DFT results

crystal  space group  theory  remark  mass enhancement of the quasiparticles
Sc₂NbSi₂  P4/mbm  PBEsol+DMFT  doubtful: differences from other cells or methods may come from unequal k-meshes, smearings or other settings  1.135